Calculated properties

compound; symmetry; theory; remark; c-axis lattice thermal conductivity at 300 K [W/m·K]
CdCl2-type CdBr2; R-3m; PBE+D3(BJ); doubtful; 0.685